LaCoSiP (P4/nmm) | DFT-r2SCAN | unit-cell volume: 151.8 Å³ | number of formula units Z: 2
Lu₃YO₆ (Ia3̄, No. 206) | DFT-r2SCAN | unit-cell volume (80 atoms): 1131 Å³
chalcopyrite zinc tin phosphide (I4̄2d, No. 122) | DFT-r2SCAN | unit-cell volume (Z = 4): 361.0 Å³
cubic Laves phase GdAl₂ | DFT-r2SCAN | unit-cell volume (Z = 8): 489.8 Å³
Y6MnSn2 (P-62m) | DFT-PBEsol | unit-cell volume: 240.6 Å³ | number of formula units Z: 1
ZnW2O6 (Pmn21) | r2SCAN+U | unit-cell volume (18 atoms): 208.8 Å³ | volume per atom: 11.60 Å³
UCo₂Ni₂In (Imm2, No. 44) | DFT-PBEsol | unit-cell volume (Z = 2): 162.9 Å³
BeHg3S4 (P-43m) | DFT-HSE06 | unit-cell volume: 179.9 Å³ | number of formula units Z: 1
Si2N2O (Cmc21) | SevenNet-0+D3(BJ) (machine-learned potential) | unit-cell volume (20 atoms): 238.2 Å³
LaInCl4 (Pnma) | r2SCAN+rVV10 | unit-cell volume: 637.4 Å³ | number of atoms in the cell: 24
indium vanadate-III | PBEsol+U | unit-cell volume: 326.1 Å³ | number of formula units Z: 4
MgCdSeS (P1, No. 1) | r2SCAN+rVV10 | unit-cell volume (8 atoms): 197.0 Å³